Simulation summary

amorphous Zr69Ca19B7P5 | r2SCAN (remark: a learned potential made the glass; the alloy has partly unmixed) | resistivity ρ at room temperature (Kubo-Greenwood) 210 micro-ohm cm
amorphous Ti56Ta18Si14Zr12 | r2SCAN (remark: a learned potential made the glass; some cells are partly ordered) | resistivity ρ at room temperature (Kubo-Greenwood) 177 micro-ohm cm
amorphous Cu62Y38 | r2SCAN (remark: a learned potential made the glass) | resistivity ρ at room temperature (Kubo-Greenwood) 143 micro-ohm cm